When platinum diselenide (R-3m) is calculated with r²SCAN+rVV10 and r²SCAN, the isotropic average of the electronic dielectric tensor is 17.80.

We ran r²SCAN+rVV10 on B0.45N0.29H0.26 glass (2.031 g/cc) (remark: a learned potential made the glass) and found that its high-frequency relative permittivity (ε∞) is 4.53 and its static dielectric constant (electronic + ionic) is 6.55.

When TaNbO4 (I4_1) is calculated with hybrid DFT (HSE06), the calculated Eg^dir is 1.44 eV and the calculated SOC-corrected band gap is 1.27 eV.

We ran DFT (r2SCAN) on TbPt2Sn (P6_3/mmc) and found that its average QTAIM charge of Tb is 1.73 e, its average QTAIM charge of Pt is -1.18 e and its average QTAIM charge of Sn is 0.63 e.

We ran DFT (r2SCAN) on SrLa2Sn2 (P4/mbm) and found that its modulus of rigidity is 31.6 GPa, its elastic modulus is 77.6 GPa, its ν is 0.23, its mass per unit volume is 5.82 g/cm3, its bulk modulus under hydrostatic loading is 47.3 GPa and its universal anisotropy factor AU is 0.16.

We ran DFT (r2SCAN) on Sc2MnNi3 (P6_3/mmc) and found that its magnetic polarization J is 0.49 T and its electron spin polarisation at εF is -20 %.

When Cs2SrMnI5Br (I4mm) is calculated with DFT (r2SCAN) (remark: doubtful: the cell and its end members may not have kept one structure), the mixing energy relative to Cs2SrMnBr6 and Cs2SrMnI6 in the Fm-3m structure is 3.039 meV/atom.

When Au8Sb (I4/mmm) is calculated with DFT (r2SCAN), the elastic constant C11 is 144 GPa, the elastic constant C12 is 128 GPa, the elastic constant C13 is 131 GPa, the elastic constant C33 is 146 GPa, the elastic constant C44 is 14.9 GPa and the elastic constant C66 is 8.5 GPa.

When PdAuIn2 (Fm-3m) is calculated with DFT-PBEsol, the E_form is -0.30 eV per atom.

When valence-band holes in Ga7BN8 (Cm) is calculated with r²SCAN with spin–orbit coupling, the thermoelectric power (TEP) at 900 K with doping of 1e+18 per cubic centimetre is 778 μV/K, the thermoelectric power (TEP) at 900 K with doping of 1e+19 per cubic centimetre is 580 μV/K, the thermoelectric power (TEP) at 900 K with doping of 1e+20 per cubic centimetre is 383 μV/K and the thermoelectric power (TEP) at 900 K with doping of 1e+21 per cubic centimetre is 194 μV/K.

We ran r²SCAN+rVV10 on P6/mmm VB2(10-11) on P63/m Si3N4(10-10) and found that its shortest nearest-neighbor distance across the interface is 1.54 Å and its interface dipole barrier is -0.68 eV.

When the GaAs/GaAs1−xSbx (x = 0.3125) heterojunction on a (001) GaAs substrate is calculated with HSE06 with spin–orbit coupling, the electron barrier from GaAs into GaAs0.6875Sb0.3125 is 0.078 eV, the hole barrier from GaAs into GaAs0.6875Sb0.3125 is -0.474 eV, the calculated energy gap of GaAs is 1.304 eV and the calculated energy gap of GaAs0.6875Sb0.3125 is 0.909 eV.

We ran BEEF-vdW on GaAlN2 (P3m1) (biaxially strained by +1.2% in the (10-10) plane) and found that its strain energy per atom is 3.689 meV/atom and its average in-plane stress (tensile positive) is 4.443 GPa.

We ran r²SCAN+rVV10 on Y2AuSb4 (P-4m2) and found that its ρλ along the worst axis is 43.3 ×10⁻¹⁶ Ω m².

We ran DFT (r2SCAN) on La2NiPtCu4 (Pc) ((2+2) SL) and found that its average distance from Ni to its 10 nearest neighbors is 2.732 Å and its average distance from Pt to its 10 nearest neighbors is 2.786 Å.

We ran DFT-PBEsol on BaScAgSe3 (P2_1/m) (biaxially strained by +1.6% in the (001) plane) and found that its effective mass of electrons is 0.52 mₑ.

We ran DFT (r2SCAN) on Y8Rh5C12 (C2/m) and found that its ρλ along the worst axis is 74.8 ×10⁻¹⁶ Ω m².

When Mn3Rh4Al (Pmmm) is calculated with DFT (r2SCAN), the E_form is -0.64 eV per atom.

When SrPd4CuSn2 (R-3m) is calculated with DFT (r2SCAN), the elastic constant C11 is 159 GPa, the elastic constant C12 is 96.2 GPa, the elastic constant C13 is 53.9 GPa, the elastic constant C33 is 81.7 GPa, the elastic constant C44 is 24.3 GPa and the elastic constant C14 is -12.8 GPa.

We ran DFT (r2SCAN) on Li3Pd4Sb (I4/mmm) and found that its g(EF) is 0.28 per eV per atom.

We ran DFT (r2SCAN) on Y3Pt2Au (Cmmm) and found that its C_abs/V of a small sphere in water (400–700 nm) is 28 μm²/μm³ and its C_abs/V of a small sphere in water (700–1350 nm) is 8.5 μm²/μm³.

When Au2ZnSb (R-3m) is calculated with DFT (r2SCAN), the C_abs/V of a small sphere in water (400–700 nm) is 11 μm²/μm³ and the C_abs/V of a small sphere in water (700–1350 nm) is 2.1 μm²/μm³.

We ran r²SCAN+U on Cr2UTcO8 (Cmmm) and found that its mh* along c is 0.40 mₑ and its hole effective mass along the b axis is 0.41 mₑ.

When CrRh5Ga4 (Pmmm) is calculated with DFT (r2SCAN), the g(EF) is 0.42 per eV per atom.

We ran DFT (r2SCAN) on Ni2CuAl (P4/mmm) and found that its bulk resistivity at room temperature is 8.7 micro-ohm cm.

When SnSb2S2Te2 (R3m) (under uniaxial strain of +1.6% in the [1-100] direction) is calculated with rVV10, the frequency of the lowest Γ-point optical mode (negative values denote imaginary frequencies) is 19.81 cm-1.

We ran DFT (r2SCAN) on Sr2PdSn (Amm2) and found that its Pd 4d PDOS per atom integrated over occupied states is 9.6, its centre of gravity of the occupied Pd 4d states with respect to the Fermi energy is -2.79 eV, its Sn 5s PDOS per atom integrated over occupied states is 1.7, its centre of gravity of the occupied Sn 5s states with respect to the Fermi energy is -7.25 eV, its Sn 5p PDOS per atom integrated over occupied states is 3.8 and its centre of gravity of the occupied Sn 5p states with respect to the Fermi energy is -1.79 eV.

When ScP (Fm-3m) is measured, the band gap is 1.1 eV. When zinc-blende scandium phosphide is calculated with r²SCAN+rVV10, the calculated Eg^dir is 1.88 eV.

When TmNiO3 (P21/c) is calculated with r²SCAN+U, the average QTAIM atomic volume of Tm is 11.5 Å^3, the average QTAIM atomic volume of Ni is 7.3 Å^3 and the average QTAIM atomic volume of O is 10.8 Å^3.

When La2CuGe3 (P-6m2) is calculated with DFT (r2SCAN), the ε″ (interband, 3 eV) is 12 and the ε″ (interband, 5 eV) is 9.7.

We ran r²SCAN+U on Ca2VO4 (I-42d) and found that its E_form is -2.99 eV per atom.

We ran r²SCAN+rVV10 on BaMnBiF (P4/nmm) and found that its average QTAIM charge of Ba is 1.54 e, its average QTAIM charge of Mn is 0.62 e, its average QTAIM charge of Bi is -1.29 e and its average QTAIM charge of F is -0.87 e.